formula & space group & method & result \\
\hline
RbKCd2As2 & P4mm & WC & unit-cell volume 165.5 Å³; number of formula units Z 1 \\
Y6InSnC2 & Fm-3m & GAM & unit cell volume (Z = 4) 956.5 Å³; volume per atom 23.91 Å³ \\
LaHfNO2 & I212121 & MACE-MPA-0 (machine-learned potential) & volume of the conventional unit cell (20 atoms) 279.6 Å³ \\
Li2EuSiS4 & I-42m & r2SCAN meta-GGA & volume of the conventional unit cell (16 atoms) 320.3 Å³ \\
PbZn2PBi & P4mm & GGA-PBE & unit cell volume (Z = 1) 132.8 Å³ \\
Ca2ScPd4Ge3 & P-4m2 & GGA-PBEsol & volume of the unit cell 188.9 Å³; number of atoms in the cell 10 \\
NiPt3Se4 & Fmmm & GGA-PBEsol & cell volume (32 atoms) 656.7 Å³ \\
lithium hexafluorotantalate & Fm-3m & DFT-LDA & unit cell volume (32 atoms) 451.7 Å³ \\
strontium disilicide & I4_1/amd & MACE-MPA-0 (machine-learned potential) & cell volume (Z = 4) 272.3 Å³; volume per atom 22.70 Å³ \\
Ta2NbPd & P4/mmm & HSE06 hybrid DFT & unit cell volume (Z = 1) 67.95 Å³ \\
Ba2Sb2As3P & P1 & r2SCAN meta-GGA & unit cell volume (8 atoms) 238.3 Å³ \\
CdAlBiTe & Pca2_1 & r2SCAN meta-GGA & cell volume 536.5 Å³; number of formula units Z 4 \\